Calculated properties

According to r2SCAN with HSE06 band edges, a Ru₂Si/InAs(001) stack (remark: this method failed a lab check: a barrier's change between two contacts on one III–V crystal; this method failed a lab check: a barrier's change between two nitrides or other such compounds on Si or Ge) has an n-type SBH of -0.530 eV and a p-type SBH of 0.779 eV.

At the r2SCAN+rVV10 with HSE06 band edges level, P-6m2 NbN(10-10) on P21/c As2Se3(010) (remark: this method failed a lab check: a barrier's change between two metals on one substrate) shows an n-type SBH of 1.39 eV and a p-type SBH of 0.58 eV.

At the r2SCAN+rVV10 with HSE06 band edges level, Fm-3m Rh(100) on C2/m Ca3V2O8(100) (remark: this method failed a lab check: a barrier's change between two metals on one substrate) shows an n-type SBH of 1.10 eV and a p-type SBH of 3.90 eV.

According to r2SCAN+rVV10 with HSE06 band edges, Mo(110) [Im3̄m] on top of SrBiO₃(101̄) [P2₁/c] (remark: this method failed a lab check: a barrier's change between two metals on one substrate) has an n-type SBH of -0.05 eV and a p-type SBH of 1.14 eV.